Calculated properties

formula	space group	theory	remark	magnetic moment [μB per formula unit]
intermetallic SmNi3Sn2	P6/mmm	GGA-PBE	4f moments left out	0.00